Calculated properties

r²SCAN predicts that a (021)-oriented orthorhombic TlFe2Se2 surface in #63 (terminated by half a plane of Fe over Se) has a local magnetic moment of the topmost Fe atoms of 3.02 μB. r²SCAN predicts that the (110) surface of Mn3InC in Pm-3m (ending in half a plane of Mn over MnInC) has a local magnetic moment of the topmost Mn atoms of 3.54 μB. r²SCAN gives a (10-12)-oriented hexagonal EuCuP surface in #194 (terminated by CuP over 2 Eu) a local magnetic moment of the topmost Eu atoms of 6.80 μB. r²SCAN gives the (001) surface of Cu2FeSnS4 in P-42m (ending in half a plane of Cu over 2 S) a local magnetic moment of the topmost Fe atoms of 3.26 μB. r²SCAN gives the (111) surface of Co2VSn in Fm-3m (ending in half a plane of V over Co) a local magnetic moment of the topmost V atoms of 2.16 μB and a local magnetic moment of the topmost Co atoms of 0.71 μB. r²SCAN predicts that the (110) surface of Heusler Co2NbAl in Fm-3m (ending in Co2NbAl over Co2NbAl) has a local magnetic moment of the topmost Co atoms of 0.96 μB. r²SCAN predicts that the (001) surface of UCo2P2 in P4/nmm (ending in half a plane of P over Co) has a local magnetic moment of the topmost U atoms of 1.67 μB and a local magnetic moment of the topmost Co atoms of 0.09 μB. r²SCAN predicts that a (001)-oriented beta-Cu3V2O8 surface (terminated by O (out of VO) over O, V (out of VO) and Cu) has a local magnetic moment of the topmost Cu atoms of 0.62 μB. r²SCAN+U predicts that the (110) surface plane of orthorhombic Rb2VO(P2O7) in #19 (terminated by O over RbO) has a local magnetic moment of the topmost V atoms of 0.69 μB. r²SCAN predicts that a (100)-oriented tetragonal Ni3Pt surface in #123 (terminated by half a plane of Ni over NiPt) has a local magnetic moment of the topmost Ni atoms of 1.04 μB. r²SCAN gives a (10-11)-oriented trigonal Mn2Fe(CN)6 surface in #162 (terminated by half a plane of N over C, half a plane of N and MnC) a local magnetic moment of the topmost Mn atoms of 3.92 μB. r²SCAN predicts that the (001) surface of Cu2CoSnSe4 in I-42m (ending in half a plane of Cu over 2 Se) has a local magnetic moment of the topmost Co atoms of 2.31 μB. r²SCAN+U predicts that a (11-2)-oriented monoclinic RbCrV2O7 surface in #13 (terminated by half a plane of O over half a plane of O and O) has a local magnetic moment of the topmost Cr atoms of 2.30 μB. r²SCAN gives a (100)-oriented cubic Ni2FeO4 surface in #227 (terminated by half a plane of Fe over Ni2O4) a local magnetic moment of the topmost Fe atoms of 3.43 μB and a local magnetic moment of the topmost Ni atoms of 0.95 μB. r²SCAN+rVV10 gives a (110)-oriented triclinic C22H20CuN4O6 surface in #2 (terminated by H (out of C2H) over 2 H (out of C2H3), C (out of CH2), H (out of OH2), OH (out of OH2), C, C, H, O, 2 H (out of CH2), C2H (out of C2H3), C2H, 2 C (out of C2H) and CN) a local magnetic moment of the topmost Cu atoms of 0.64 μB. r²SCAN predicts that a (20-1)-oriented monoclinic Mn2Fe surface in #15 (terminated by Mn over Fe, Mn and Mn) has a local magnetic moment of the topmost Mn atoms of 4.04 μB and a local magnetic moment of the topmost Fe atoms of 2.73 μB.